CoTl2Br4 (space group P2_1/m, #11) was studied in r2SCAN+U+rVV10, where its conventional cell volume (14 atoms) equals 444.6 Å³ and its volume per atom equals 31.76 Å³.